Crystal & Space group & Method & Remark & Result \\
\hline
triclinic ZnCd$_{5}$W$_{2}$N$_{8}$ & P1 & r2SCAN & - & cell volume 237.7 Å³; number of formula units Z 1 \\
orthorhombic Al$_{2}$BAs$_{3}$ & Imm2 & PET-OMat-S+D3(BJ) (machine-learned potential) & - & cell volume (12 atoms) 233.6 Å³ \\
Rb2ZnCl2Br2 & I4/mmm & r2SCAN & - & cell volume 422.1 Å³; number of atoms in the cell 14; volume per atom 30.15 Å³ \\
monoclinic Cu$_{2}$HgPbSeTe$_{3}$ & Cm & r2SCAN & - & cell volume (16 atoms) 475.1 Å³ \\
CsK2Te2 & P21/m & r2SCAN+rVV10 & - & cell volume 459.3 Å³; number of formula units Z 2 \\
rhombohedral H$_{4}$SnNBr$_{3}$ & R3 & MACE-MPA-0 (machine-learned potential) & - & cell volume (hexagonal axes, 27 atoms) 628.8 Å³; volume per atom 23.29 Å³ \\
trigonal Ba$_{3}$SrFe$_{2}$S$_{9}$ & P3m1 & r2SCAN & not the ground state & cell volume 385.7 Å³; number of formula units Z 1 \\
tetragonal In$_{4}$AsPSb$_{2}$ & I-4 & SOGGA & - & cell volume 481.7 Å³; number of atoms in the cell 16 \\
monoclinic Cs$_{4}$NF & C2/m & PBE & - & cell volume 545.4 Å³; number of formula units Z 2 \\
K2NaZrOF5 & I4mm & HSE06 & - & cell volume (Z = 2) 324.1 Å³ \\
rhombohedral In & R-3m & vdW-DF-C09 & - & cell volume (hexagonal axes) 238.5 Å³; number of atoms in the cell 9; volume per atom 26.51 Å³ \\
monoclinic Sr$_{3}$CaTi$_{4}$O$_{12}$ & C2 & HSE06 & - & cell volume 466.8 Å³; number of atoms in the cell 40; volume per atom 11.67 Å³ \\
Hf3ScP2 & P-4m2 & PET-OMat-S (machine-learned potential) & - & cell volume 106.6 Å³; number of atoms in the cell 6 \\
Pd5Hg & Cmmm & PET-OMat-S (machine-learned potential) & - & cell volume 194.1 Å³; number of atoms in the cell 12 \\
BaSr2IrO5 & Immm & r2SCAN & - & cell volume 273.2 Å³; number of formula units Z 2; volume per atom 15.18 Å³ \\
B1 PbS & - & r2SCAN+SOC & - & cell volume (Z = 4) 212.3 Å³; volume per atom 26.54 Å³ \\